DFT results

| Formula | Space group | Theory | Result |
|---|---|---|---|
| BaSrGa<sub>2</sub>Al<sub>2</sub> | No. 99 | HSE12 | conventional cell volume 159.5 Å³; number of formula units Z 1 |
| BiBr<sub>3</sub> (bismuth tribromide) | No. 14 | r2SCAN+rVV10 | unit cell volume (Z = 4) 564.6 Å³; volume per atom 35.29 Å³ |
| ZnSCl | No. 11 | PBE+D3(BJ) | cell volume 113.3 Å³; number of formula units Z 2 |
| hexagonal delafossite ScCuO<sub>2</sub> | - | rigid-ion Morse (force field) | conventional cell volume (Z = 2) 101.8 Å³; volume per atom 12.72 Å³ |
| SrSnF<sub>6</sub> | No. 166 | vdW-DF2 | cell volume (hexagonal axes) 351.9 Å³; number of atoms in the cell 24 |
| HfTiVS<sub>6</sub> | No. 156 | r2SCAN+D3(BJ) | unit cell volume (9 atoms) 176.0 Å³ |
| γ-TeO2 | P212121 | GGA-PBE | volume of the conventional unit cell 201.8 Å³; number of formula units Z 4; volume per atom 16.81 Å³ |
| Pd<sub>2</sub>GeSi | No. 99 | r²SCAN | volume of the conventional unit cell 60.00 Å³; number of atoms in the cell 4; volume per atom 15.00 Å³ |